## Co₉WNb₂ in #123
r2SCAN results
theoretical band gap: 0.00 eV

## BeCdGe2P4 in I-4
HSE06 results
formation energy per atom: -0.21 eV atom⁻¹

## MnNa₄SbO₆ in #1
r²SCAN+U results
⟨V_Bader⟩(Na): 7.8 Å3
⟨V_Bader⟩(Mn): 8.4 Å3
⟨V_Bader⟩(Sb): 9.3 Å3
⟨V_Bader⟩(O): 14.8 Å3

## Al₅Ga₂Ag in #139
r2SCAN results
average volume per atom: 16.3 Å^3/atom

## Li2AgAsSe4 in I-4
r²SCAN + SOC results
valence-band spin-orbit splitting ΔSO: 0.25 eV
spin splitting of the valence band: 0.00 meV
spin-orbit-induced spin splitting in the conduction band: 5 meV
SOC-induced spin-splitting parameter α (conduction band): 0.10 eV Å

## MnSr₂GeSe₅ in #36
r²SCAN+rVV10 results
⟨V_Bader⟩(Sr): 19.1 Å3
⟨V_Bader⟩(Mn): 13.6 Å3
⟨V_Bader⟩(Ge): 15.9 Å3
⟨V_Bader⟩(Se): 32.8 Å3

## cubic Laves phase Co₂Nb, zirconium on the cobalt site, with 25% zirconium
PBEsol results
density of states N(E) averaged over approximately EF ± 0.4 eV: 1.250 states/eV per atom

## Bi₂Ni₃Te₂ in #12
r²SCAN+rVV10 results
n(Te 5s) per atom summed over filled states: 1.9
band center ε_5s − EF of occupied Te states: -11.91 eV
n(Te 5p) per atom summed over filled states: 4.3
band center ε_5p − EF of occupied Te states: -3.70 eV

## GaTiGe in #63
r2SCAN results
450 nm reflectance: 51 %
550 nm reflectance: 53 %
633 nm reflectance: 51 %
650 nm reflectance: 51 %

## ZnCuScMg in #216
N12-SX results
theoretical band gap: 0.00 eV

## PuHF₄ in #63
r²SCAN+U results
formation energy per atom: -3.32 eV atom⁻¹

## SiGeO₄ in #82
PBEsol results
static εr: 4.6

## ErNaO₂ in #15
r2SCAN results
most intense Raman peak: 389 cm^-1
⟨ε∞⟩: 3.42

## HgAlTlSnBr4 in Cm
WC results
remark: doubtful: it includes the strain energy of another functional's geometry
formation energy per atom: -0.62 eV atom⁻¹

## B1 LiCl, single point on the r2SCAN geometry
HLE17 results
theoretical band gap: 7.80 eV
measured: band gap 9.5 eV (NaCl structure, approximate value)

## ZrHf₃S₅Te₃ in #156
r2SCAN results
density of states N(E) averaged over approximately EF ± 0.4 eV: 0.220 states/eV per atom

## tetradymite-type Bi₂Te₂Se, fluorine on the tellurium site, in the growth limit that most favours this defect
r²SCAN+rVV10 with HSE06 band edges results
remark: further charges may be stable
formation energy with the Fermi level at midgap: 0.74 eV

## Zr₃HfO₈ in #2, p-type carriers
HSE06 + SOC results
Seebeck coefficient S at T = 600 K and doping concentration 1e+18 cm⁻³: 743 μV K⁻¹
Seebeck coefficient S at T = 600 K and doping concentration 1e+19 cm⁻³: 545 μV K⁻¹
Seebeck coefficient S at T = 600 K and doping concentration 1e+20 cm⁻³: 346 μV K⁻¹
Seebeck coefficient S at T = 600 K and doping concentration 1e+21 cm⁻³: 148 μV K⁻¹

## GeSbTe₃ in #148, (101̄7) surface, terminated by a half-occupied layer of Te, with Te (out of SbTe), Ge, Sb (out of SbTe), Te, a half-occupied layer of Te and Te beneath, from the bulk band edges
HSE06 results
CBM depth below vacuum: 4.32 eV

## AuPtNaO₄ in #74
HSE06 results
theoretical lowest direct bandgap: 0.90 eV
theoretical electronic band gap Eg with SOC included: 0.83 eV
theoretical direct band gap with SOC: 0.94 eV

## Sc2CdSnO6 in R3, Ti substituting for Sc (site 2 of 2), 1 in 8
mBEEF results
total spin magnetic moment of the cell: 0.926 Bohr magnetons
largest local spin magnetic moment μ_spin: 0.859 Bohr magnetons

## AuCsPSeS₂ in #12
r²SCAN+rVV10 results
me*: 0.46 m_0

## BiInCs₂I₆ in #146, under +0.75% shear between [11̄00] and [0001]
HSE06 results
theoretical minimum direct energy gap: 0.786 eV
orientationally averaged effective hole mass (harmonic average): 0.075 m_0

## cubic NiAl (111) deposited on orthorhombic TaVO₅ (010)
r²SCAN+rVV10 with HSE06 band edges results
remark: this method failed a lab check: a barrier's change between two metals on one substrate
φBn: 0.03 eV
φBp: 3.47 eV